R3̄m SrSn₂As₂(0001)/P4₂/mbc PdSe(110); r2SCAN+rVV10 (remark: this method failed a lab check: work of separation); ideal work of separation (W_sep): 0.44 J/m^2
P4̄m2 AlInAs₂(100) [zincblende (110)]/Pnnm InS(010); r2SCAN+rVV10; ideal work of separation (W_sep): 1.22 J/m^2; shortest interfacial contact distance: 2.24 Å; dipole-induced potential shift at the interface: -1.06 eV
Pnma SrGd₂O₄(001)/Pca2₁ HfO₂(110); r2SCAN+rVV10; ideal work of separation (W_sep): 2.13 J/m^2; shortest interfacial contact distance: 2.01 Å; dipole-induced potential shift at the interface: -0.460 eV
Fm3̄m Co₂FeSi(110)/Pm3̄m ThTe(110); r2SCAN+rVV10; ideal work of separation (W_sep): 2.78 J/m^2; shortest interfacial contact distance: 2.68 Å; work function difference (Co₂FeSi minus ThTe): 2.36 eV
P4₂/mnm GeO₂(100)/P4₂/mnm MnO₂(100); r2SCAN+rVV10; ideal work of separation (W_sep): 3.19 J/m^2; shortest interfacial contact distance: 1.90 Å; dipole-induced potential shift at the interface: 0.782 eV
P4/mmm TiAlN₂(001) [rock salt (100)]/P3̄m1 Ti₂O(101̄0); r2SCAN+rVV10; ideal work of separation (W_sep): 3.69 J/m^2; shortest interfacial contact distance: 2.16 Å; work function difference (TiAlN₂ minus Ti₂O): -2.11 eV
Immm Nb₃B₄(001)/P4̄m2 AlGaAs₂(112) [zincblende (110)]; r2SCAN+rVV10 (remark: this method failed a lab check: work of separation); ideal work of separation (W_sep): 2.86 J/m^2
Pm-3m Fe4N(111) on Pbcn Mo2C(010); r2SCAN+rVV10; ideal work of separation (W_sep): 4.91 J/m^2; shortest interfacial contact distance: 1.96 Å; work function difference (Fe₄N minus Mo₂C): 0.40 eV
P4/mmm MnGa(001) on Pnma Sb2Se3(100); r2SCAN+rVV10 (remark: this method failed a lab check: work of separation); ideal work of separation (W_sep): 1.79 J/m^2
interface between Ir(111) and orthorhombic perovskite-structured LaGaO₃(100); r2SCAN+rVV10 (remark: this method failed a lab check: a work of adhesion's change between two substrates); separation work: 1.46 J/m^2; interfacial work of adhesion (bounded above by 2γ of the metal): 1.46 J/m^2; wetting angle: 120 degrees
Im3̄m Mo(100)/Pm3̄m TiTc(100), lattice match 4; r2SCAN+rVV10; ideal work of separation (W_sep): 8.35 J/m^2; shortest interfacial contact distance: 2.64 Å; work function difference (Mo minus TiTc): -0.172 eV
P6₃/mmc Ti₂AlC(0001)/P2/c ScTaO₄(110); r2SCAN+rVV10 (remark: this method failed a lab check: work of separation); ideal work of separation (W_sep): 2.39 J/m^2